DFT results

When Cs3KPb2O6 in Pm is calculated with SevenNet-0 (machine-learned potential), the cell volume V is 273.7 Å³ and the number of atoms in the cell is 12.

When trigonal Ga3P2As in P3m1, #156 is calculated with GGA-PBEsol, the volume of the conventional unit cell is 125.6 Å³, the number of formula units Z is 1 and the volume per atom is 20.93 Å³.

When trigonal Ru4W3Ta2 in P-3m1, #164 is calculated with PET-OMat-S (machine-learned potential), the conventional cell volume (Z = 1) is 142.5 Å³.

We ran AM05 on AlGaCO in Pmm2 and found that its unit cell volume is 46.64 Å³ and its number of atoms in the cell is 4.

We ran r²SCAN on trigonal NbTi2HfN4 in P3m1, #156 and found that its unit cell volume (8 atoms) is 82.66 Å³.

We ran GGA-PBEsol on tetragonal GaCd2AgSe4 in I-42m, #121 and found that its volume of the conventional unit cell (16 atoms) is 418.6 Å³.

We ran r²SCAN on ScAlF6 in R-3 and found that its conventional cell volume (hexagonal axes, Z = 3) is 312.7 Å³ and its volume per atom is 13.03 Å³.

We ran r²SCAN on rhombohedral VTiC2 in R-3m, #166 and found that its cell volume V (hexagonal axes, Z = 3) is 113.9 Å³.

We ran r²SCAN on orthorhombic Sn4PdCs4 in I222, #23 and found that its volume of the conventional unit cell (Z = 2) is 805.3 Å³.

We ran LAK on enargite-type Cu3PS4 and found that its volume of the unit cell is 289.1 Å³, its number of formula units Z is 2 and its volume per atom is 18.07 Å³.

We ran GGA-PBE on TaVS5 in Pmm2 and found that its unit cell volume (14 atoms) is 423.8 Å³ and its volume per atom is 30.27 Å³.

We ran rev-vdW-DF2 on Bi4Te3S3 in Cm and found that its unit cell volume is 617.0 Å³ and its number of formula units Z is 2.